First-principles data

Cs3H2F (space group Immm, #71) by PBEsol+D3 => unit cell volume (Z = 2) 337.0 Å³
MoTe (space group P63/m, #176) by r2SCAN => unit cell volume (12 atoms) 349.7 Å³
RuPtAgGa (space group F-43m) by AM05 => unit cell volume 235.4 Å³, number of formula units Z 4
PbCdRhIr (space group F-43m, #216) by rSCAN => unit cell volume (Z = 4) 278.4 Å³
half-Heusler LuNiSb (space group F-43m) by r2SCAN => unit cell volume 242.3 Å³, number of formula units Z 4, volume per atom 20.19 Å³
Sn2CdPb2S5 (space group R-3m, #166) by PBEsol => unit cell volume (hexagonal axes, 30 atoms) 710.2 Å³, volume per atom 23.67 Å³
pyrochlore yttrium digermanate (space group Fd-3m, #227) by r2SCAN+rVV10 => unit cell volume (Z = 8) 968.0 Å³, volume per atom 11.00 Å³
TiSn4Ge3O12 (space group R-3) by r2SCAN => unit cell volume (hexagonal axes, 120 atoms) 1876 Å³